1. Ti2MoSi2 in P4/mbm, tetragonal: r2SCAN CIELAB lightness 77, CIELAB red-green coordinate a* 0.00, colour coordinate b* -2, C*_ab 2
2. Mn4Al13Si4 in F-43m, cubic: r2SCAN CIELAB lightness 78, CIELAB red-green coordinate a* -1, colour coordinate b* -2, C*_ab 2
3. Sr2RhCu in R3m, rhombohedral: r²SCAN+rVV10 CIELAB lightness 73, CIELAB red-green coordinate a* 1, colour coordinate b* -1, C*_ab 2
4. LaAg3Au in P21/m, monoclinic: r2SCAN CIELAB lightness 80, CIELAB red-green coordinate a* 2, colour coordinate b* 7, C*_ab 7
5. Rh5Pt in P4/mmm, tetragonal: r2SCAN CIELAB lightness 92, CIELAB red-green coordinate a* 0.00, colour coordinate b* 3, C*_ab 3
6. Mg5Ta3N8 in R-3m, rhombohedral: r2SCAN CIELAB lightness 53, CIELAB red-green coordinate a* -2, colour coordinate b* -8, C*_ab 8
7. Ba2AuZnN in P21/m, monoclinic: r²SCAN+rVV10 CIELAB lightness 61, CIELAB red-green coordinate a* -3, colour coordinate b* -5, C*_ab 6
8. ScTiPdPt in F-43m, cubic: r2SCAN CIELAB lightness 72, CIELAB red-green coordinate a* 9, colour coordinate b* 26, C*_ab 27
9. TaNiAs2 in P-3m1: r2SCAN CIELAB lightness 79, CIELAB red-green coordinate a* 2, colour coordinate b* 3, C*_ab 4
10. Sr3LaMg8 in R3m: r2SCAN CIELAB lightness 87, CIELAB red-green coordinate a* -1, colour coordinate b* 18, C*_ab 18
11. CrMnCoGa in F-43m, cubic: r2SCAN CIELAB lightness 76, CIELAB red-green coordinate a* -5, colour coordinate b* 4, C*_ab 6
12. Yb2Ni12P7 in P-6, hexagonal: r2SCAN CIELAB lightness 75, CIELAB red-green coordinate a* 0.00, colour coordinate b* 9, C*_ab 9
13. Ti3Mo in Fm-3m, cubic: r2SCAN CIELAB lightness 77, CIELAB red-green coordinate a* -1, colour coordinate b* 3, C*_ab 3
14. Y3NiRh in P21/m, monoclinic: r2SCAN CIELAB lightness 78, CIELAB red-green coordinate a* -1, colour coordinate b* 4, C*_ab 4
15. LaAg2Al2 in P4/nmm, tetragonal: r2SCAN CIELAB lightness 79, CIELAB red-green coordinate a* -2, colour coordinate b* 1, C*_ab 2
16. SrRh4As12 in Im-3, cubic: r2SCAN CIELAB lightness 75, CIELAB red-green coordinate a* -3, colour coordinate b* -4, C*_ab 5
17. ZnSc5Se4 in I4/m: r2SCAN CIELAB lightness 71, CIELAB red-green coordinate a* 2, colour coordinate b* 7, C*_ab 7
18. ThGe2 (thorium digermanide) in Cmcm, orthorhombic: r2SCAN CIELAB lightness 77, CIELAB red-green coordinate a* 0.00, colour coordinate b* 1, C*_ab 1
19. Au2Ga2Al in P63/mmc, hexagonal: r2SCAN CIELAB lightness 82, CIELAB red-green coordinate a* -1, colour coordinate b* -6, C*_ab 6
20. Fe3Al in R-3m: r2SCAN CIELAB lightness 81, CIELAB red-green coordinate a* 0.00, colour coordinate b* 8, C*_ab 8
21. NiPdZnGa in P4mm: r2SCAN CIELAB lightness 74, CIELAB red-green coordinate a* 4, colour coordinate b* 10, C*_ab 10
22. Pt3AuBe2 in P4/mmm: r2SCAN CIELAB lightness 82, CIELAB red-green coordinate a* 1, colour coordinate b* 7, C*_ab 7
23. Ti5Ru6Ga in Immm, orthorhombic: r2SCAN CIELAB lightness 81, CIELAB red-green coordinate a* -2, colour coordinate b* -1, C*_ab 2
24. NpRh2Ge2 in I4/mmm, tetragonal: r2SCAN CIELAB lightness 73, CIELAB red-green coordinate a* 4, colour coordinate b* 0.00, C*_ab 4